## C3H5ClN4O4 (P2_1/c, monoclinic)
r2SCAN+rVV10 shifted to the HSE06 gap results
refractive index at long wavelengths: 1.72
electronic permittivity: 2.95
refractive index at 589 nm: 1.75
birefringence at long wavelengths: 0.071
birefringence at 589 nm: 0.080
Abbe number: 27